First-principles data

At the HISS level, cubic RuRhCdSn intermetallic [F4̄3m] shows a conventional cell volume of 253.8 Å³ and a number of atoms in the cell of 16.
At the GGA-PBE level, rhombohedral Sn₅C₄Ge [R3m] shows a unit cell volume (hexagonal axes) of 584.6 Å³, a number of formula units Z of 3 and a volume per atom of 19.49 Å³.
At the GGA-PBEsol level, ZnGa2S4 [P-42m] shows a unit cell volume of 141.3 Å³ and a number of formula units Z of 1.
At the PET-MAD-S 1.6 (machine-learned potential) level, tetragonal AgRu₂ intermetallic [I4/mcm] shows a conventional cell volume of 191.2 Å³ and a number of formula units Z of 4.
At the r²SCAN level, trigonal K₂BaCaNb₂O₈ [P3̄m1] shows a volume of the unit cell (14 atoms) of 240.7 Å³.
At the r²SCAN level, Zn5SeS4 [I-4] shows a volume of the conventional unit cell of 403.4 Å³ and a number of formula units Z of 2.
At the r2SCAN+rVV10 level, tetragonal Pt₂NiAl₃ intermetallic [P4/mmm] shows a unit cell volume of 80.66 Å³ and a number of atoms in the cell of 6.
At the MACE-MPA-0 (machine-learned potential) level, orthorhombic Ca₄TiSiO₈ [Cmmm] shows a unit cell volume (28 atoms) of 327.9 Å³ and a volume per atom of 11.71 Å³.
According to PET-OMat-S (machine-learned potential), tetragonal BaNiS₂ (barium nickel sulfide) [P4/nmm] has a volume of the conventional unit cell of 175.9 Å³ and a number of atoms in the cell of 8.
At the r²SCAN level, trigonal Ba₁₀(PO₄)₆S [P3̄] shows a conventional cell volume of 700.3 Å³ and a number of atoms in the cell of 41.
At the GGA-PBEsol level, K2FeRuO6 [R3m] shows a volume of the unit cell (hexagonal axes) of 401.3 Å³ and a number of atoms in the cell of 30.
According to r²SCAN, monoclinic Rb₂Al₂Se₃S [Pm] has a conventional cell volume (8 atoms) of 275.4 Å³.
At the OFR2 level, tetragonal CeAu₂Si₂ (cerium gold silicide) [I4/mmm] shows a volume of the conventional unit cell (10 atoms) of 187.1 Å³.
At the r²SCAN level, La2Ni6Zn11 [R32] shows a unit cell volume (hexagonal axes) of 844.2 Å³ and a number of atoms in the cell of 57.
At the r²SCAN level, orthorhombic La₂AgN (lanthanum silver nitride) [Cmcm] shows a volume of the conventional unit cell of 364.5 Å³ and a number of atoms in the cell of 16.
At the PET-MAD-S 1.6+D3(BJ) (machine-learned potential) level, orthorhombic AlBN₂ [Imm2] shows a unit cell volume of 316.8 Å³ and a number of formula units Z of 8.
At the LAK level, trigonal InAl₂Bi₃ intermetallic [P3m1] shows a cell volume of 219.8 Å³, a number of atoms in the cell of 6 and a volume per atom of 36.64 Å³.
At the PET-OMAD-S+D3(BJ) (machine-learned potential) level, trigonal Al₄Se₃S [P3m1] shows a unit cell volume of 181.0 Å³, a number of formula units Z of 1 and a volume per atom of 22.63 Å³.
At the r²SCAN level, monoclinic RbGeH₃ [P2₁/m] shows a unit cell volume (Z = 2) of 189.0 Å³.
According to r2SCAN+rVV10, triclinic Zr₆TeSSe₁₀ [P1] has a conventional cell volume of 469.8 Å³ and a number of atoms in the cell of 18.
At the PET-MAD-S 1.6 (machine-learned potential) level, cubic Cs₂RbAsF₆ [Fm3̄m] shows a unit-cell volume of 837.1 Å³ and a number of formula units Z of 4.
According to GGA-PBEsol, rhombohedral Cu₃TaSe₃S [R3m] has a unit cell volume (hexagonal axes) of 513.7 Å³ and a number of formula units Z of 3.
At the SevenNet-l3i5 (machine-learned potential) level, orthorhombic RhCu₂Al₃ intermetallic [Fmm2] shows a volume of the conventional unit cell (Z = 4) of 339.3 Å³.
According to r²SCAN, Cs2GeSe3 [C2/m] has a unit cell volume (Z = 4) of 930.2 Å³ and a volume per atom of 38.76 Å³.